First-principles data

Task: estimate the HSE06 hybrid DFT result for Au3Cu4Rh [I4/mmm].
Answer: second-order elastic constant C33 156.2 GPa, second-order elastic constant C44 82.16 GPa, Hill-averaged Poisson ratio 0.374, aggregate compressional wave velocity VP 3.865 km s⁻¹, polycrystalline transverse sound velocity 1.735 km s⁻¹ and Debye temperature ΘD from the average sound velocity 240.4 K

Q: What does r2SCAN+rVV10 give for Ba2S6ThZr [P21/c]?
A: The Vzz at the Ba nucleus is -4.54 ×10²¹ V/m², the Ba quadrupolar asymmetry parameter ηQ is 0.37, the Ba NQCC (absolute value) is 25.9 MHz, the position of the highest-frequency peak in the barium NQR spectrum is 13.3 MHz, the Vzz at the Th nucleus is 3.43 ×10²¹ V/m² and the Th quadrupolar asymmetry parameter ηQ is 0.80.

Q: What does r2SCAN+U give for cesium neptunate [I4/mmm]?
A: The absolute local spin moment on Np including SOC is 0.90 Bohr magnetons.

Q: What does HSE06 hybrid DFT give for CdO2Ra [I4/mcm]?
A: The computed VBM–CBM gap is 1.8 eV.

Task: estimate the DFT (PBEsol) result for Si substituting for As in Ti4As3 [I-43d] (1 in 12).
Answer: substitution energy 0.4 eV

Q: What does r2SCAN with spin–orbit coupling give for holes in potassium tetrabromozincate [P21]?
A: The 900 K Seebeck coefficient when doped to 1e+18 carriers per cubic centimeter is 737 μV K⁻¹, the 900 K Seebeck coefficient when doped to 1e+19 carriers per cubic centimeter is 539 μV K⁻¹, the 900 K Seebeck coefficient when doped to 1e+20 carriers per cubic centimeter is 342 μV K⁻¹ and the 900 K Seebeck coefficient when doped to 1e+21 carriers per cubic centimeter is 153 μV K⁻¹.

Q: What does r2SCAN with HSE06 band edges give for the S_O defect in beryllium oxide [P42/mnm] (growth conditions most conducive to defect formation)?
A: The formation energy in the +4 charge state with the Fermi level at the valence band maximum is -0.37 eV, the formation energy in the +3 charge state with the Fermi level at the valence band maximum is -0.41 eV, the formation energy in the +2 charge state with the Fermi level at the valence band maximum is 0.64 eV, the formation energy in the +1 charge state with the Fermi level at the valence band maximum is 1.31 eV and the formation energy in the 0 charge state with the Fermi level at the valence band maximum is 3.14 eV.

Q: What does HSE06 with spin–orbit coupling give for YWB4 [Pbam]?
A: The 300 K thermoelectric power (TEP) without doping is 31 μV K⁻¹, the 600 K thermoelectric power (TEP) without doping is -22 μV K⁻¹ and the 900 K thermoelectric power (TEP) without doping is -50 μV K⁻¹.

Task: estimate the r2SCAN meta-GGA result for BaPdZn [P213].
Answer: spectral reflectance R(λ) at 450 nm 48 %, spectral reflectance R(λ) at 550 nm 49 %, spectral reflectance R(λ) at 633 nm 55 % and spectral reflectance R(λ) at 650 nm 56 %

Q: What does derived from diffusion Monte Carlo on cohesion (with LDA's fixed nodes) and from the RPA on formation and cohesion (on r2SCAN's orbitals) give for tribarium silicate [I4/mcm]?
A: The amount by which the random phase approximation underestimates the cohesive energy is 0.21 eV/atom.

Q: What does r2SCAN meta-GGA give for BiZn2ScO6 [R3]?
A: The Vzz at the Bi nucleus is 2.77 ×10²¹ V/m², the Bi quadrupolar asymmetry parameter ηQ is 0.00, the Bi NQCC (absolute value) is 28.2 MHz, the position of the highest-frequency peak in the bismuth NQR spectrum is 4.70 MHz, the Vzz at the Sc nucleus is 0.80 ×10²¹ V/m² and the Sc quadrupolar asymmetry parameter ηQ is 0.00.

Q: What does HSE06 with spin–orbit coupling give for holes in zinc oxide?
A: The peak relaxation-time-normalized power factor at 300 K with S at least 100 μV K⁻¹ in absolute value is 13 ×10¹⁰ W/(m K² s).

Task: estimate the PBEsol+DMFT at 600 K with U = 10 eV result for MgMnO6Ti2 [R3] (u: 10.0, double counting: following, bands: pbesol, kelvin: 600).
Answer: magnetic-ion character at the poorer band edge in DMFT, set to 0 if gapless or if a wide band determines the gap 1 %

Q: What does r2SCAN meta-GGA give for an isolated Ba impurity in AlFe2Mn [I4mm] (remark: it replaces Al; with a chemical potential of -0.63 eV for the replaced atom)?
A: The impurity solution energy relative to its pure element is 5.21 eV.

Task: estimate the r2SCAN with spin–orbit coupling result for Au2P3 [C2/m] (remark: The undoped crystal's own electrons and holes change the coefficient by 10 μV/K or more up to 10²⁰ per cm³ at 300 K, up to 10²⁰ at 600 K and up to 10²⁰ at 900 K, and the second set's often at heavier doping and lower temperature too. Those values hang on the overlap, and on giving electrons and holes the same relaxation time. r2SCAN can close a real gap. HSE06 gives these bands no gap).
Answer: 300 K thermoelectric power (TEP) without doping 8 μV K⁻¹, 600 K thermoelectric power (TEP) without doping 12 μV K⁻¹ and 900 K thermoelectric power (TEP) without doping 9 μV K⁻¹

Q: What does r2SCAN meta-GGA give for CaGa2 [Imma]?
A: The mean ε2 over 800–2500 nm (interband only, no Drude term) is 27.